When Cs2N4O14U (P2_1/c) is calculated with DD-RSH-CAM with spin-orbit coupling, the calculated band gap is 7.70 eV.
We ran r²SCANh on O2Ta3 (Aem2) and found that its formation energy is -1.69 eV per atom.
When AgCd2Zr (P4/mmm) is calculated with hybrid DFT (HSE06) (remark: doubtful: it includes the strain energy of another functional's geometry), the formation energy is 0.01 eV per atom.
When BaTi4Te8 (R-3m) is calculated with hybrid DFT (HSE06), the calculated band gap is 0.00 eV.
We ran r²SCAN+rVV10 on Hg2ZnTeSe2 (Cmc21) and found that its density is 7.32 g/cm³, its energy above competing phases is 54 meV/atom and its cohesive energy is 2.21 eV/atom.
When Nb2RuPdSn2 (I-42d) is calculated with DFT (r2SCAN), the distance to the next valence band is 0.00 eV.
When NiVO4 (Cm) is calculated with r²SCAN+U, the Curie temperature is 266 K, the mean field temperature is 414 K, the Curie Weiss temperature is 414 K, the magnon bandwidth is 408 meV, the spin wave stiffness is 447 meV Å² and the exchange stiffness is 3.0 pJ/m.
We ran r²SCAN+rVV10 on LaPaS6Sr2 (R3) and found that its volume is 28.5 Å³ per atom.